Calculated properties

hexagonal Zr₅Al₃C (#193), aluminum–zirconium anti-site defect pair, charge: 0 by r2SCAN meta-GGA => formation energy of a pair of neighbouring anti-site defects 1.53 eV
monoclinic CaCrF₅ (#15), calcium–chromium anti-site defect pair, charge: 0 by r2SCAN+U => formation energy of a pair of neighbouring anti-site defects 2.35 eV
monoclinic Y₂B₅ (#14), boron–yttrium anti-site defect pair, charge: 0 by r2SCAN meta-GGA (remark: ends as another defect, in which an exchanged atom lies far from the site that it was given) => formation energy of a pair of neighbouring anti-site defects 8.14 eV
cristobalite-type BPO₄ (#82), oxygen–phosphorus anti-site defect pair, charge: 0 by r2SCAN meta-GGA (remark: ends as another defect, in which an exchanged atom lies far from the site that it was given) => formation energy of a pair of neighbouring anti-site defects 13.85 eV